Be9Al2P8 in P-4 was studied in r²SCAN, where its density equals 2.28 g/cm3, its E_hull (compound itself excluded from the hull) equals 30 meV/atom and its cohesive energy per atom equals 3.99 eV per atom.
AgTiI5 in I-4 was studied in HSE, where its calculated bandgap energy equals 1.6 eV.
A sheet of 2H-WSSe (1-layer) was studied in PET-MAD-S 1.6+D3(BJ) (machine-learned potential), where its energy of cleavage equals 0.5 J/m^2.
Na4TlF5 in R-3m was studied in r2SCAN+rVV10, where its density equals 4.83 g/cm3 and its cohesive energy per atom equals 3.86 eV per atom.
PtFe3 in P4/mmm (on the lattice of MnFe3) was studied in GGA-PBEsol, where its minimum optical phonon frequency ω_min at the Γ point (imaginary modes negative) equals 171.7 1/cm.
CdNi2F6 in P42/mnm was studied in r2SCAN+U, where its bulk modulus equals 108 GPa.
Within HSE, Ba2PtO2 in I4/mmm is found to have a calculated bandgap energy of 1.6 eV.
Within r2SCAN+rVV10, Ba3Ge3H2 in C2/m (wavelength: 633, thickness: 10) is found to have a lowest principal plasma energy of 0.17 eV, a spectral width of the transparent region above the lowest plasmon frequency of 0.00 eV, a spectral reflectance at 633 nm of 29 %, a plasmonic figure of merit −ε′/ε″ at 633 nm of 0.00, a L* value of 64 and a redness (a*) of -2.
Within PET-OMAD-S (machine-learned potential), Nb3VFe4Sb4 in P-43m is found to have a bulk modulus of 177 GPa.
Within r²SCAN, RbLiCdO2 in C2/m is found to have a formation energy per atom of -1.5 eV per atom.
Within SevenNet-0 (machine-learned potential), hafnium titanate in P-4m2 is found to have a minimum optical phonon frequency ω_min at the Γ point (imaginary modes negative) of -108.3 1/cm.
marcasite-type ruthenium diarsenide in Pnnm (+1.5% strain along [010], no Poisson relaxation) was studied in GGA-PBEsol, where its calculated bandgap energy equals 0.4 eV. In the lab, unstrained RuAs2 (Pnnm) shows an optical gap of 0.8 eV (300 K, direct, approximate).